Rb4MgP2 (R-3m) | PBEsol+D3 | volume of the conventional unit cell (hexagonal axes): 813.5 Å³ | number of formula units Z: 3
Ba₃SiS (No. 221) | DFT-PBE | volume of the conventional unit cell (5 atoms): 213.3 Å³